Computed values

compound & space group & case & functional & remark & binding energy of the complex (neutral pair from neutral constituents, > 0 is attractive) [eV] \\
\hline
HfO2 & Pca21 & F on O's site next to a vacancy of Hf & hybrid DFT (HSE06) & the host may rearrange around F_O–v_Hf(0); F_O–v_Hf can rearrange into a lower defect; v_Hf(0) can rearrange into a lower defect; the host may rearrange around v_Hf(0); v_Hf can rearrange into a lower defect & 5.08 \\